| crystal | symmetry | method | result |
|---|---|---|---|
| strontium bismuth platinum oxide SrBiPtO6 | P312 | r²SCAN | mean local plus induced spin moment per Pt atom 1 μ_B |
| CaCuAs2O7 | P21/c | r2SCAN+U | mean local plus induced spin moment per Cu atom 1 μ_B |